Computed values

## Cs4Cu2AuAg (Pmm2)
HSE06 results
remark: doubtful: it relaxed to a cell whose proportions differ from the given one's by over 8%
unit-cell volume: 348.1 Å³
number of formula units Z: 1

## LaPt2Hg2 (I4/mmm)
r2SCAN results
unit-cell volume (10 atoms): 224.3 Å³

## BeCaPt (No. 14)
r2SCAN+rVV10 results
unit-cell volume: 215.9 Å³
number of atoms in the cell: 12

## Al5RuW2 (No. 123)
MACE-MPA-0 (machine-learned potential) results
unit-cell volume (Z = 1): 118.4 Å³

## CNNbV (No. 25)
PET-OMat-S (machine-learned potential) results
unit-cell volume (4 atoms): 40.73 Å³

## nickel monoboride (NiB) (No. 221)
SevenNet-l3i5 (machine-learned potential) results
unit-cell volume (2 atoms): 15.28 Å³
volume per atom: 7.641 Å³

## La4GeP2Se (P2/m)
PET-OMat-S (machine-learned potential) results
unit-cell volume (8 atoms): 228.7 Å³
volume per atom: 28.58 Å³

## Cl6CsRe (No. 148)
PBEsol results
unit-cell volume (hexagonal axes): 662.1 Å³
number of formula units Z: 3

## CrMoSe6 (No. 6)
PBE+D3(BJ) results
unit-cell volume (Z = 1): 211.9 Å³

## Al2K2Sb3 (No. 14)
r2SCAN+rVV10 results
unit-cell volume: 1766 Å³
number of atoms in the cell: 56

## CuGaSb (No. 107)
rVV10 results
unit-cell volume: 122.9 Å³
number of formula units Z: 2

## GeIrY (No. 62)
r2SCAN+rVV10 results
unit-cell volume: 221.8 Å³
number of atoms in the cell: 12
volume per atom: 18.48 Å³

## Pb6HgZnS8 (P2/m)
PBE results
unit-cell volume: 428.9 Å³
number of formula units Z: 1

## BiCd2MgSb (No. 36)
MACE-MPA-0 (machine-learned potential) results
unit-cell volume (Z = 4): 534.5 Å³

## indium monosulfide (InS) (No. 58)
r2SCAN results
unit-cell volume: 219.4 Å³
number of atoms in the cell: 8

## La2BiTe (R-3m)
r2SCAN+rVV10 results
unit-cell volume (hexagonal axes, Z = 3): 420.7 Å³

## BCr4 (No. 47)
r2SCAN results
unit-cell volume (Z = 4): 223.8 Å³

## beta-K2SO4-type barium orthosilicate
r2SCAN+rVV10 results
unit-cell volume (28 atoms): 440.4 Å³

## MoO6PdRu (No. 2)
r2SCAN results
unit-cell volume: 403.6 Å³
number of atoms in the cell: 36
volume per atom: 11.21 Å³

## InNiRhY (No. 216)
r2SCAN results
unit-cell volume (Z = 4): 281.8 Å³

## HfIr7 (No. 225)
LDA results
unit-cell volume (32 atoms): 455.5 Å³
volume per atom: 14.23 Å³

## Ta2Tc (No. 139)
r2SCAN+rVV10 results
unit-cell volume (6 atoms): 98.88 Å³

## CoNiSn2 (No. 164)
PBEsol results
unit-cell volume: 66.40 Å³
number of formula units Z: 1

## AlGaInSb3 (No. 156)
PET-OMat-S (machine-learned potential) results
unit-cell volume (6 atoms): 193.5 Å³

## Sc3Te2 (No. 62)
r2SCAN results
unit-cell volume (20 atoms): 477.4 Å³

## LaAuO3 (Ama2)
SevenNet-l3i5 (machine-learned potential) results
unit-cell volume (20 atoms): 310.9 Å³

## scheelite-type silver perrhenate
r2SCAN results
unit-cell volume (Z = 4): 333.4 Å³

## HfTiZn (P4/nmm)
HSE06 results
remark: doubtful: it relaxed to a cell whose proportions differ from the given one's by over 8%
unit-cell volume: 110.2 Å³
number of formula units Z: 2

## ScHf3Ti2 (Amm2)
OFR2 results
unit-cell volume (Z = 2): 244.8 Å³
volume per atom: 20.40 Å³

## cubic germanium selenide
PBE results
unit-cell volume (8 atoms): 181.5 Å³

## B4Co2NiPt (No. 6)
r2SCAN results
unit-cell volume (Z = 1): 68.10 Å³

## HfWO4 (Pmn21)
PBE results
unit-cell volume: 146.3 Å³
number of formula units Z: 2